Computed values

Within r2SCAN, the (001) face of Zr2Au intermetallic (space group I4/mmm, #139) (top layer Au, then Zr and, on the other side, top layer Zr, then Zr) is found to have an average surface formation energy of 1.61 J/m^2 and an azimuthally averaged mean surface stress (tensile > 0) of 1.3 N/m.
The (20-1) face of La3Co2Zn2 intermetallic (space group C2/m, #12) (top layer La, then LaZn and, on the other side, top layer LaZn, then Co) was studied in r2SCAN, where its average surface formation energy equals 0.93 J/m^2 and its azimuthally averaged mean surface stress (tensile > 0) equals 0.4 N/m.